Calculated properties

Task: estimate the rev-vdW-DF2 result for palladium tin phosphide (Pd<sub>5</sub>SnP) (P4/mmm).
Answer: cell volume V 112.5 Å³ and number of formula units Z 1